r²SCAN+rVV10 and r²SCAN run on Ba5OSe4 (space group I4) (remark: signs depend on the cell's orientation) finished: piezoelectric strain coefficient (d14) = -4.1 pC/N, piezoelectric strain coefficient (d15) = 8.6 pC/N, piezoelectric strain coefficient (d31) = -1.2 pC/N, piezoelectric strain coefficient (d33) = 5.1 pC/N
GGA-PBEsol run on Mg₆TeS₄Se (space group No. 8) finished: static dielectric constant = 7.5
HSE run on Rb₂Na₂PaSe₄ (space group No. 12) finished: calculated band gap = 2.48 eV
r²SCAN run on Ag₅Ge (space group No. 65) finished: reflectance (450 nm) = 67 %, reflectance (550 nm) = 71 %, reflectance (633 nm) = 73 %, reflectance (650 nm) = 73 %
SG4 run on SrAs₂O₆ (space group No. 162) finished: calculated band gap = 3.55 eV
r²SCAN run on Ti₂Sn₃ (021) surface (space group No. 64) finished: surface energy = 1.15 J/m²
N12-SX run on Rb4HClBr2 (space group P2/m) finished: volume = 37.1 Å³ per atom
r²SCAN run on CaAlSi₂ (space group No. 62) finished: volume = 19.6 Å³ per atom
r²SCAN run on Sr6PdPt2 (space group P-31m) finished: interband ε2 (3 eV) = 4.7, interband ε2 (5 eV) = 2.8
HSE run on MgNi₂O₄ (space group No. 59) finished: calculated band gap = 1.50 eV
r²SCAN run on Sc₉Ni₅Ge₈ (space group No. 71) finished: rms displacement at 298 K (Sc, a) = 0.082 Å, rms displacement at 298 K (Sc, b) = 0.082 Å, rms displacement at 298 K (Sc, c) = 0.075 Å, rms displacement at 298 K (Ni, a) = 0.079 Å, rms displacement at 298 K (Ni, b) = 0.078 Å, rms displacement at 298 K (Ni, c) = 0.111 Å
r²SCAN+rVV10 shifted to the HSE06 gap run on Pt2RhO6 (space group C2/m) finished: refractive index at 589 nm (along b) = 1.50, refractive index at 589 nm (at 37° from a) = 2.17, refractive index at 589 nm (at 35° from c) = 2.20
r²SCAN shifted to the HSE06 gap + spin-orbit coupling run on Cs3BiSb2O6 (space group P-3m1) finished: refractive index at 589 nm (across c) = 2.33, refractive index at 589 nm (along c) = 2.17
r²SCAN+U run on Sr₂CuRh₃O₈ (space group No. 8) finished: magnetic moment = 0.00 μB per atom
r²SCAN run on Lu₃(SeO₃)₄F (space group No. 173) finished: shear modulus = 28.3 GPa, Young's modulus = 71.8 GPa, Poisson ratio = 0.27, density = 5.82 g/cm³, hydrostatic bulk modulus = 51.7 GPa, universal anisotropy index = 0.33
r²SCAN run on AuCu3-type HoGa₃ finished: unscreened plasma energy of free electrons = 7.25 eV, lowest plasmon = 14.41 eV, plasmonic quality −ε1/ε2 at 633 nm = 0.36, sunlight absorbed by an opaque piece = 28 %, daylight through a 10 nm film = 12 %, mean interband ε2 from 800 to 2500 nm = 31
r²SCAN run on Ca3Ga3Al2 (space group Cmcm) (remark: metallic, and in good metals electrons carry most of the heat) finished: bulk over shear modulus = 1.38, longitudinal sound speed = 5.41 km/s, transverse sound speed = 3.29 km/s, mean sound speed = 3.63 km/s, Debye temperature = 382 K, minimum lattice thermal conductivity = 0.83 W/(m K)
r²SCAN run on CaBi2Ta2O9 (space group Cmc21), at 300 K finished: median speed (heat carriers along the worst direction) = 1.9 km/s, median lifetime (heat carriers along the worst direction) = 7.6 ps
PBEsol + spin-orbit coupling run on LaSn (space group No. 63) finished: electron phonon coupling lambda = 0.30, three lowest branches share of lambda = 39 %, superconducting temperature = 0.00 K, superconducting temperature anisotropic = 0.00 K, Sommerfeld coefficient with phonon enhancement = 4.8 mJ/(K² mol of formula units), states of both spins at Fermi level = 0.78 per eV per atom
r²SCAN, with independent particles run on fluorite-type PtGa₂ finished: film's extinction coefficient k at 193 nm = 1.56, film's refractive index n at 193 nm = 1.59
r²SCAN run on Sc6Cu5Al (space group Cmmm) finished: unscreened plasma energy of free electrons = 3.65 eV, least unscreened plasma energy over polarisations = 3.48 eV, lowest plasmon = 13.18 eV, plasmonic quality −ε1/ε2 at 633 nm = 0.10, sunlight absorbed by an opaque piece = 44 %, daylight through a 10 nm film = 42 %
r²SCAN run on PbNp₂O₈ (space group No. 12) finished: energy above hull = 125 meV/atom, cohesive energy = 5.44 eV/atom, density = 7.61 g/cm³, formation energy with spin-orbit coupling = -2.341 eV/atom
r²SCAN run on Ti₄Ta₂C₃S₃ (space group No. 15) finished: states at Fermi level with spin-orbit coupling = 0.37 per eV per atom, cohesive energy with spin-orbit coupling = 6.71 eV/atom
r²SCAN+rVV10 run on BaYAgTe₃ (space group No. 11) finished: elastic constant (C11) = 45.4 GPa, elastic constant (C12) = 26.3 GPa, elastic constant (C13) = 26.9 GPa, elastic constant (C22) = 78.8 GPa, elastic constant (C23) = 23.4 GPa, elastic constant (C33) = 67.3 GPa
HSE run on wurtzite AlN (space group P63mc), O on N's site next to Zn on Al's site finished: transition level above valence band (+1/0) = 0.21 eV, transition level below conduction band (+1/0) = 5.39 eV
r²SCAN run on In₃AlP₄ (space group No. 160), [11-20], [0001] shear strain component = +1.5% finished: lowest optical phonon at the zone centre (negative if imaginary) = 46.71 cm⁻¹
r²SCAN+rVV10 run on GaGeSbSe (space group No. 156) finished: energy above hull = 73 meV/atom, cohesive energy = 3.41 eV/atom, density = 5.22 g/cm³, formation energy with spin-orbit coupling = -0.264 eV/atom
r²SCAN run on PtCu3Al4 (space group P4/mmm) finished: volume = 13.4 Å³ per atom
r²SCAN+rVV10 with HSE06 band edges run on rhombohedral B₆P (0001) on a cubic ZrO₂ (111) substrate finished: valence offset (film less substrate) = 1.50 eV, conduction offset (film less substrate) = -0.29 eV
r²SCAN run on FeCoAl₂ (space group No. 123), V_Al[0] defect, aluminum-rich environment (remark: ends as Fe on Al's site beside a vacancy of Fe) finished: formation energy = 1.79 eV
r²SCAN+rVV10 run on CaAgSbTe₃ (space group No. 11) finished: energy above hull = 73 meV/atom, cohesive energy = 3.26 eV/atom, density = 6.05 g/cm³, formation energy with spin-orbit coupling = -0.634 eV/atom
r²SCAN run on Pa2RhC2 (space group I4/mmm) finished: interband ε2 (3 eV) = 19, interband ε2 (5 eV) = 9.4